Calculated properties

r2SCAN meta-GGA predicts that PrCuBi2 [P4/nmm] has a conventional cell volume of 210.0 Å³ and a number of atoms in the cell of 8.